Calculated properties

Th3Pd3Sb4 (space group I-43d) by GGA-PBE -> unit cell volume (40 atoms) 979.6 Å³
A15 Ta3Si by TM -> cell volume 131.5 Å³, number of formula units Z 2
intermetallic V3Ag (space group Pm-3m) by GGA-PBEsol -> unit-cell volume (Z = 1) 56.10 Å³
intermetallic MgIrCu (space group Imma) by GGA-PBEsol -> unit cell volume 178.6 Å³, number of atoms in the cell 12
hcp zinc by r²SCAN -> volume of the conventional unit cell (2 atoms) 28.71 Å³, volume per atom 14.35 Å³
MgSn2ZnO4 (magnesium tin zinc oxide) (space group P4mm) by PBE+D3(BJ) -> unit cell volume 135.4 Å³, number of atoms in the cell 8
LiZnAs (space group P4/nmm) by r²SCAN -> unit cell volume 104.1 Å³, number of formula units Z 2, volume per atom 17.35 Å³
rubidium (Rb) (space group Im-3m) by AM05 -> unit-cell volume 182.8 Å³, number of atoms in the cell 2
lithium zinc vanadate (LiZnVO4) (space group I-4) by r²SCAN -> unit cell volume (Z = 2) 179.2 Å³
ScFeSi (scandium iron silicide) (space group I4/mmm) by r²SCAN -> cell volume V (Z = 4) 190.0 Å³, volume per atom 15.83 Å³
HfNbC2 (hafnium niobium carbide) (space group Imma) by GGA-PBE -> unit cell volume (32 atoms) 379.1 Å³
intermetallic CaPtSn (space group P4/nmm) by vdW-DF3-opt2 -> volume of the conventional unit cell (Z = 2) 144.2 Å³
Ge2SeTe (space group P21/m) by LDA -> volume of the conventional unit cell 191.2 Å³, number of atoms in the cell 8
Ge4Sn2STe5 (space group P3m1) by TPSSh -> cell volume 326.0 Å³, number of formula units Z 1
intermetallic MoIrCuAl5 (space group P3m1) by PET-OMat-S (machine-learned potential) -> unit cell volume 123.5 Å³, number of atoms in the cell 8, volume per atom 15.44 Å³
rock-salt lanthanum nitride (space group Fm-3m) by GGA-PBEsol -> unit cell volume (Z = 4) 144.0 Å³
MnCoPt2Pd2Ni10 (space group I4/mmm) by r²SCAN -> unit cell volume (Z = 2) 385.2 Å³, volume per atom 12.04 Å³
Ca2Bi4Sb (calcium bismuth antimonide) (space group I4/mmm) by r2SCAN+rVV10 -> unit-cell volume (14 atoms) 444.5 Å³
SrLaH5 (strontium lanthanum hydride) (space group Cc) by r²SCAN -> volume of the conventional unit cell 367.9 Å³, number of atoms in the cell 28, volume per atom 13.14 Å³
InGa2As2Sb (space group Cm) by vdW-DF2 -> volume of the unit cell 735.8 Å³, number of formula units Z 4, volume per atom 30.66 Å³
intermetallic AuAg2Sn (space group P3m1) by GGA-PBEsol -> unit-cell volume 75.28 Å³, number of formula units Z 1, volume per atom 18.82 Å³
Fe2SbAsS2 (space group P-1) by PET-OMat-S (machine-learned potential) -> unit cell volume (Z = 2) 186.9 Å³
RbGeF2Cl (space group P21/m) by HSE -> volume of the unit cell (Z = 2) 256.7 Å³
KCu2S2 (potassium copper sulfide) (space group I4/mmm) by r²SCAN -> cell volume V (10 atoms) 191.1 Å³
Li2HfWO6 (lithium hafnium tungsten oxide) (space group R3) by SevenNet-0 (machine-learned potential) -> cell volume V (hexagonal axes, Z = 3) 331.9 Å³
Ti2Rh2BiAs (space group P-4m2) by HSE -> conventional cell volume (Z = 1) 108.9 Å³
scheelite-type barium molybdate by AM05 -> volume of the conventional unit cell (24 atoms) 401.0 Å³
intermetallic SrAg2Zn2 (space group I4/mmm) by PET-MAD-S 1.6 (machine-learned potential) -> volume of the unit cell (Z = 2) 215.8 Å³, volume per atom 21.58 Å³
FeHfF6 (iron hafnium fluoride) (space group R-3m) by GGA-PBEsol -> unit cell volume (hexagonal axes, 24 atoms) 396.3 Å³
Ba2Cu3F12 (barium copper fluoride) (space group P-1) by r²SCAN -> unit cell volume 223.2 Å³, number of formula units Z 1
NaCu3O2 (sodium copper oxide) (space group R-3m) by WC -> unit cell volume (hexagonal axes, 18 atoms) 256.2 Å³
intermetallic Fe3Co2 (space group R-3m) by r²SCAN -> volume of the conventional unit cell (hexagonal axes) 171.9 Å³, number of atoms in the cell 15